DFT results

According to HSE06, PbOs₂O₆ (P4/mmm, no. 123) has a unit cell volume of 229.9 Å³, a number of formula units Z of 2 and a volume per atom of 12.77 Å³.

At the rMS-RPBEl level, Sn₂AlTaO₆ (R3̄, no. 148) shows a unit cell volume (hexagonal axes) of 366.8 Å³ and a number of atoms in the cell of 30.

At the PET-MAD-S 1.6+D3(BJ) (machine-learned potential) level, AuCN (P6mm) (remark: doubtful: it relaxed to a cell whose proportions differ from the given one's by over 8%) shows a conventional cell volume of 47.59 Å³, a number of atoms in the cell of 3 and a volume per atom of 15.86 Å³.

According to PBEsol, Fe3CoSn8 (P422) (remark: doubtful) has a unit cell volume of 216.8 Å³, a number of formula units Z of 1 and a volume per atom of 18.06 Å³.

According to r2SCAN, ZnMoN2 (P63/mmc) has a unit-cell volume of 78.16 Å³ and a number of atoms in the cell of 8.

According to LDA, LiHgI₃ (C2/m, no. 12) has a conventional cell volume (20 atoms) of 676.0 Å³.

At the MACE-MPA-0 (machine-learned potential) level, RbB₂NbO₆ (R3̄, no. 148) (remark: doubtful) shows a cell volume (hexagonal axes, Z = 3) of 419.1 Å³.

According to r2SCAN+U+rVV10, Mo₇TeBr₁₆Cl₈ (Cm, no. 8) has a unit cell volume (Z = 2) of 1850 Å³.

According to r2SCAN+D4, Be₂CuGaS₄ (I4̄2m, no. 121) has a volume of the conventional unit cell of 259.9 Å³ and a number of atoms in the cell of 16.

According to r2SCAN+D3(BJ), CeNI (P4/nmm, no. 129) has a unit cell volume of 147.3 Å³, a number of formula units Z of 2 and a volume per atom of 24.55 Å³.

According to SevenNet-l3i5 (machine-learned potential), Ba6PN2 (C2/m) has a unit-cell volume (18 atoms) of 741.4 Å³.

According to BEEF-vdW, Ag₈In (I4/mmm, no. 139) has a unit-cell volume of 343.3 Å³ and a number of atoms in the cell of 18.